triclinic Am4 Cr3 Mg1 O12 (P-1, No. 2)
functional: r2SCAN+U
energy above the ground-state hull: 25 meV per atom
N(EF): 0.30 per eV per atom
band-structure Sommerfeld coefficient γ_band: 14.2 mJ/(mol K²)
density: 9.77 g/cm3
ΔEf with SOC: -2.971 eV per atom

La2GaSn8 (P4/mmm)
functional: DFT-r2SCAN
energy above the ground-state hull: 115 meV per atom
cohesive energy of the solid: 3.65 eV per atom
N(EF): 0.53 per eV per atom
band-structure Sommerfeld coefficient γ_band: 13.6 mJ/(mol K²)
density: 7.00 g/cm3
ΔEf with SOC: -0.312 eV per atom

monoclinic In1 La3 O3 (C2/m, No. 12)
functional: DFT-r2SCAN
energy above the ground-state hull: 7 meV per atom
cohesive energy of the solid: 6.06 eV per atom
N(EF): 0.16 per eV per atom
band-structure Sommerfeld coefficient γ_band: 2.66 mJ/(mol K²)
density: 6.05 g/cm3

tetragonal Au3 La2 Mg1 Zn4 (P-4m2, No. 115)
functional: DFT-r2SCAN
energy above the ground-state hull: 45 meV per atom
cohesive energy of the solid: 3.13 eV per atom
N(EF): 0.59 per eV per atom
band-structure Sommerfeld coefficient γ_band: 13.9 mJ/(mol K²)
density: 9.17 g/cm3
ΔEf with SOC: -0.577 eV per atom